Simulation summary

At the DFT-r2SCAN level, NdRu2AsP (space group I4mm) shows a conventional cell volume (10 atoms) of 175.8 Å³.
According to rVV10, C$_7$H$_7$ClO$_4$ (space group No. 2) has a unit cell volume of 381.3 Å³ and a number of atoms in the cell of 38.
According to SevenNet-l3i5 (machine-learned potential), K$_3$S$_2$O (space group No. 143) has a volume of the unit cell (Z = 2) of 324.5 Å³.
According to SevenNet-0 (machine-learned potential), MgYScAl (space group No. 216) has a unit cell volume of 367.4 Å³ and a number of formula units Z of 4.